Computed values

rev-vdW-DF2 run on cubic NCl [F-43m] finished: formation energy per atom = 2.4 eV per atom
r2SCAN meta-GGA run on trigonal CsAgIn2Te4 [P3_121] finished: formation energy per atom = -0.6 eV per atom
HSE06 hybrid DFT run on hexagonal Ba2Zn2SnAs [P-6m2] (remark: doubtful: it includes the strain energy of another functional's geometry) finished: formation energy per atom = -0.7 eV per atom
r2SCAN+rVV10 run on monoclinic Ba8As5 [C2/m] finished: formation energy per atom = -1.2 eV per atom
r2SCAN meta-GGA run on Ba2Au5Ge2 [P4/mmm] finished: formation energy per atom = -0.5 eV per atom
r2SCAN meta-GGA run on Pd2HfIn [Fm-3m] finished: formation energy per atom = -0.7 eV per atom
r2SCAN+U run on tetragonal BaPuTi2O6 [P4/mmm] finished: formation energy per atom = -3.4 eV per atom
r2SCAN+rVV10 run on K5BrCl4 [C2/m] finished: formation energy per atom = -2.2 eV per atom
r2SCAN meta-GGA run on CaYPd2Al4 [Amm2] finished: formation energy per atom = -0.8 eV per atom
MS0 run on NbRuAl2 [P4/mmm] finished: formation energy per atom = -0.6 eV per atom
r2SCAN meta-GGA run on tetragonal BaCaSi4 [I-4m2] finished: formation energy per atom = -0.4 eV per atom
MACE-MPA-0 (machine-learned potential) run on orthorhombic Ba2Cd2Au4ZnAg [C222] finished: formation energy per atom = -0.5 eV per atom
WC run on orthorhombic Au2Cu [Cmmm] (remark: doubtful: it includes the strain energy of another functional's geometry) finished: formation energy per atom = 0.0 eV per atom
r2SCAN meta-GGA run on monoclinic CoRhS4 [P2_1/c] finished: formation energy per atom = -0.5 eV per atom
SevenNet-0 (machine-learned potential) run on trigonal K2ScInO4 [P-3m1], 1 + 1 superlattice finished: formation energy per atom = -2.2 eV per atom
r2SCAN+rVV10 run on rhombohedral Rb3Na3CdBr8 [R-3m] finished: formation energy per atom = -1.7 eV per atom
r2SCAN+U run on orthorhombic Fe2VO4 (vanadium ferrite) [Imma] finished: formation energy per atom = -1.9 eV per atom
rev-vdW-DF2 run on monoclinic PtVMoS6 [Cm] finished: formation energy per atom = -0.7 eV per atom
r2SCAN meta-GGA run on AgV4S8 [C2/m] finished: formation energy per atom = -1.0 eV per atom
r2SCAN meta-GGA run on tetragonal Ta4CrMn3 [P4/mmm] finished: formation energy per atom = -0.1 eV per atom
r2SCAN meta-GGA run on Ba3Ga4Si2 [C2/m] finished: formation energy per atom = -0.6 eV per atom
rev-vdW-DF2 run on monoclinic MnPt2Se6 [C2/m], spins ferromagnetic finished: formation energy per atom = -0.4 eV per atom
r2SCAN+rVV10 run on LaGeNbSe5 [P21] finished: formation energy per atom = -1.1 eV per atom
DFT-LDA run on trigonal W2MoVTe8 [P3m1] (remark: doubtful: it includes the strain energy of another functional's geometry) finished: formation energy per atom = -0.1 eV per atom
r2SCAN meta-GGA run on Na4Pb [I4/m] finished: formation energy per atom = -0.2 eV per atom
r2SCAN+rVV10 run on monoclinic Na2Y2PaS6 [C2/m] finished: formation energy per atom = -2.1 eV per atom
r2SCAN meta-GGA run on monoclinic Eu2YbNbO6 [P2_1/c] finished: formation energy per atom = -3.3 eV per atom
r2SCAN+U run on monoclinic Ca2CuTeO6 [P2_1/c] finished: formation energy per atom = -2.1 eV per atom
DFT-LDA run on tetragonal CuIn3Sb2Se2 [P-4m2] (remark: doubtful: it includes the strain energy of another functional's geometry) finished: formation energy per atom = -0.2 eV per atom
r2SCAN+U run on monoclinic K2NaCo2F7 [C2] finished: formation energy per atom = -2.7 eV per atom
r2SCAN+U+rVV10 run on triclinic C4H20MnN4O18V6 [P-1] finished: formation energy per atom = -1.3 eV per atom
r2SCAN+rVV10 run on Sr3As2 [P-3m1] finished: formation energy per atom = -1.3 eV per atom; vs lab value: Sr3As2 (phase not stated): formation enthalpy = -147.3 kcal/mol (298 K)